Simulation summary

With PBEsol, we obtain for hexagonal diamond Si (P63/mmc) (at 8 GPa) an a-axis length of 3.730 Å, a unit-cell parameter c of 6.178 Å, a theoretical density of 2.507 g cm⁻³, a ⟨dNN⟩ of 2.291 Å, a minimum first-shell distance around Si of 2.291 Å and a d_max from Si to its first coordination shell of 2.307 Å. As measured, Si (Fd-3m) at ambient pressure has a density of 2329 kg/m³, or 2.329 g/cm³ (293 K). As measured, Si (δ-Si, α-La type, P63/mmc) at ambient pressure has a = 3.8, c = 6.28 Å (decompressed from β-Si). Calculations on Sn_Al in ordered In0.5Al0.5P (P-4m2) (1 in every 8 substituted) with PBEsol yield an a-axis length of 4.036 Å, a unit-cell parameter c of 5.700 Å, a mean distance between the dopant and its 4 nearest neighbours of 2.592 Å and a volume change per atom of 2.021 %.